Task: estimate the r2SCAN meta-GGA result for Pd3Sb [I4/mmm].
Answer: number of electrons in occupied 4d states per Pd atom 9.4, occupied Pd 4d band center relative to the Fermi level -2.86 eV, number of electrons in occupied 5s states per Sb atom 1.6, occupied Sb 5s band center relative to the Fermi level -9.86 eV, number of electrons in occupied 5p states per Sb atom 3.1 and occupied Sb 5p band center relative to the Fermi level -4.66 eV

Q: What does r2SCAN+rVV10 give for HgPu(SO4)2 [C2/m]?
A: The Vzz(S) is -4.95 ×10²¹ V/m², the S-site field-gradient asymmetry parameter is 0.03, the S quadrupolar coupling constant CQ (absolute value) is 8.30 MHz and the highest nuclear quadrupole resonance frequency of sulfur is 4.15 MHz.

Task: estimate the r2SCAN meta-GGA result for Y3ZnN [Pnma].
Answer: density of states at the Fermi energy 0.10 per eV per atom

Q: What does r2SCAN+U give for PdCrSbO6 [P42nm] (temperature: 600 K)?
A: The upper cut-off frequency enclosing 50% of the integrated spectral thermal conductivity κ(ω) is 104 cm^-1 and the upper cut-off frequency enclosing 90% of the integrated spectral thermal conductivity κ(ω) is 220 cm^-1.